Formula & Symmetry & Theory & Result \\
\hline
WZn2CuO6 & P1 & r²SCAN+U & energy above hull 78 meV/atom; density 7.19 g/cm³ \\
Y2BrCl2 & C2/m & r²SCAN+rVV10 & energy above hull 0.0 meV/atom; cohesive energy 4.65 eV/atom; density 4.11 g/cm³ \\
CuCs2As & Cmcm & r²SCAN+rVV10 & energy above hull 0.0 meV/atom; cohesive energy 2.63 eV/atom; density 4.99 g/cm³ \\
NaGdSe2O8 & P-1 & r²SCAN & energy above hull 0.0 meV/atom; cohesive energy 4.39 eV/atom; density 4.76 g/cm³ \\